Calculated properties

rhombohedral Cs3RbPb5Po(CO3)4F4 [#160]
functional: PBE0
conventional cell volume (hexagonal axes, Z = 3): 1771 Å³